Simulation summary

| formula | space group | method | result |
|---|---|---|---|
| ThHg2 | P63/mmc | r2SCAN | unit cell volume 155.2 Å³; number of atoms in the cell 6 |
| TiCoNiCu | P4mm | EAM (force field) | conventional cell volume 51.59 Å³; number of atoms in the cell 4 |
| Pb4HgSTe4 | I4mm | r2SCAN | volume of the unit cell 650.7 Å³; number of atoms in the cell 20 |
| Cs2LiIr(CN)6 | Fm-3m | r2SCAN | unit-cell volume (Z = 4) 1231 Å³ |
| Y2Ag2SeSTe2 | Cm | r²SCAN+D3(BJ) | volume of the conventional unit cell (16 atoms) 416.6 Å³; volume per atom 26.04 Å³ |
| FePtPdNi | Pmmm | EAM (force field) | unit cell volume (4 atoms) 51.48 Å³ |
| CrB3 | R-3m | rSCAN | volume of the unit cell (hexagonal axes, 24 atoms) 188.9 Å³; volume per atom 7.872 Å³ |
| Ba2LaIrO6 | Fm-3m | r2SCAN | unit cell volume (40 atoms) 632.4 Å³ |
| TcBr2 | C2/m | r²SCAN+rVV10 | cell volume (Z = 4) 323.0 Å³; volume per atom 26.92 Å³ |
| BeMg3S2Te2 | R3m | r2SCAN | unit cell volume (hexagonal axes, Z = 3) 607.1 Å³; volume per atom 25.30 Å³ |
| BeGa2SiN4 | I-42m | MS1 | unit cell volume (16 atoms) 156.9 Å³ |
| NaLi3Au4Br8 | R-3m | r2SCAN | volume of the conventional unit cell (hexagonal axes) 1329 Å³; number of atoms in the cell 48; volume per atom 27.68 Å³ |